vacancy-ordered double perovskite cesium hexachlorotungstate(IV) | r²SCAN | critical tensile strain ε_c at peak stress: 30 % | ideal strength in ⟨100⟩ tension: 2.05 GPa